[DFT-r2SCAN] Al7P3AsSb3 (space group R3m): conventional cell volume (hexagonal axes, Z = 3) = 1029 Å³
[HSE12s] HfIr2W2Zr (space group Imm2): cell volume V = 207.3 Å³, number of formula units Z = 2, volume per atom = 17.27 Å³